With r²SCAN, we obtain for Mg6 Pt5 in Cmmm a L* value of 83, a CIE 1976 a* coordinate of 2, a b* (CIELAB color) of 2 and a CIE 1976 a,b chroma of 3.